DFT results

formula; space group; case; method; remark; result
CuAu-ordered Ga0.5Al0.5N; -; N antisite on the Al site (NAl); DFT-HSE06; -; "ε(+/2+) − Ev 1.16 eV; Ec − ε(+/2+) 3.01 eV; ε(0/+) − Ev 2.21 eV; Ec − ε(0/+) 1.96 eV; ε(−/0) − Ev 2.62 eV; Ec − ε(−/0) 1.55 eV"
ZnWO4; P2/c; C on O's site, site 4g at 0.28 0.39 0.06; r2SCAN with HSE06 band edges; further charges may be stable; "ε(2+/4+) − Ev 2.28 eV; Ec − ε(2+/4+) 2.10 eV"